Within AMSET without the carriers' screening of phonons (r2SCAN's bands fitted to HSE06's, with spin-orbit coupling), K₄U₅O₁₅(TeO₃)₂ [P1̄] is found to have an n-type carrier mobility at 900 K computed with AMSET of 0.0 cm2/V·s, a peak n-type thermoelectric power factor S²σ at 900 K from AMSET of 0.1 μW/(cm K²), a Seebeck coefficient calculated with AMSET at 900 K and an electron concentration of 10¹⁹ cm⁻³ of -587 μV/K, a maximum figure of merit zT under electron doping at 900 K using an assumed lattice thermal conductivity of 0.01, a μe (AMSET, 900 K, second-best axis) of 0.0 cm2/V·s and a 1/τ_POP (electrons, pure crystal, 900 K) of 2535.2 per ps.

Sc₃GaO₆ [R3̄] was studied in AMSET without the carriers' screening of phonons (r2SCAN's bands fitted to HSE06's, with spin-orbit coupling), where its n-type carrier mobility at 900 K computed with AMSET equals 1 cm2/V·s, its peak n-type thermoelectric power factor S²σ at 900 K from AMSET equals 2.8 μW/(cm K²), its Seebeck coefficient calculated with AMSET at 900 K and an electron concentration of 10¹⁹ cm⁻³ equals -590 μV/K, its maximum figure of merit zT under electron doping at 900 K using an assumed lattice thermal conductivity equals 0.24, its μe (AMSET, 900 K, second-best axis) equals 1 cm2/V·s and its 1/τ_POP (electrons, pure crystal, 900 K) equals 451.5 per ps.